First-principles data

ordered Rb0.5Na0.5SH (No. 87) | r2SCAN | effective mass of conduction electrons within the a–b plane: 0.39 m_0 | electron effective mass along [001]: 0.37 m_0
4H-BaMnO3 | r2SCAN+U | effective mass of conduction electrons within the a–b plane: 3.4 m_0 | electron effective mass along [001]: 1.3 m_0
SrGa2UBr8 (strontium gallium uranium bromide) (No. 10) | r2SCAN+U | electron effective mass m* parallel to the reciprocal axis a*: 12 m_0
Cs2ZnPdCl6 (cesium zinc palladium chloride) (No. 139) | r2SCAN+rVV10 | effective mass of conduction electrons within the a–b plane: 2.4 m_0 | electron effective mass along [001]: 1.2 m_0
K2Mn3Cl8 (potassium manganese chloride) (No. 166) | r2SCAN+U+rVV10 | effective mass of conduction electrons within the a–b plane: 1.9 m_0 | electron effective mass along [001]: 37 m_0
AsPO5 (P212121) | r2SCAN | effective electron mass in the a direction: 0.47 m_0 | electron effective mass along [001]: 0.53 m_0 | me* along b: 0.61 m_0
NaBeZnAs2 (sodium beryllium zinc arsenide) (No. 12) | r2SCAN | electron effective mass me* at 9° from c: 0.28 m_0 | me* along b: 0.42 m_0 | electron mass in a direction 9° away from the perpendicular to the b–c plane: 0.67 m_0
K3Tb2BiTe6 (C2/m) | r2SCAN+rVV10 | electron effective mass me* at 8° from the (001) normal: 0.70 m_0 | conduction-band effective mass at 8° from the a axis: 1.1 m_0 | me* along b: 1.3 m_0
C8H7CuIN3 (P-1) | r2SCAN+rVV10 | electron effective mass me* at 14° from c: 6.4 m_0 | effective mass of electrons at an angle of 20° to [111]: 10 m_0 | effective mass of electrons at an angle of 15° to [1−1−1]: 15 m_0
Tl3PmBi2S6 (thallium promethium bismuth sulfide) (No. 12) | r2SCAN+rVV10 | effective mass of electrons at an angle of 7° to [10−1]: 0.17 m_0 | me* along b: 0.36 m_0 | effective mass of electrons at an angle of 12° to [101]: 0.38 m_0
Cl2FHo (No. 71) | r2SCAN+rVV10 | effective electron mass in the a direction: 0.43 m_0 | electron effective mass along [001]: 0.79 m_0 | me* along b: 2.9 m_0
K2PbPuS4 (potassium lead plutonium sulfide) (No. 10) | r2SCAN+rVV10 | me* along b: 3.3 m_0 | electron effective mass along [001]: 14 m_0